DFT results

According to r²SCAN, Al8SbAs7 [F-43m] has a conduction-band Fröhlich electron–phonon coupling constant of 0.191, a binding energy of the electron polaron of 9.2 meV, a polaron-renormalized electron effective mass of 0.28 m_0, a Fröhlich α (holes) of 0.266, a polaron binding energy E_p (holes) of 13 meV and a polaron-renormalized hole effective mass of 0.55 m_0. According to r²SCAN, monoclinic AgB4O6F [C2, #5] has a conduction-band Fröhlich electron–phonon coupling constant of 3.39, a binding energy of the electron polaron of 179 meV, a polaron-renormalized electron effective mass of 1.4 m_0, a Fröhlich α (holes) of 17.1 and an effective longitudinal optical phonon frequency of 50 meV.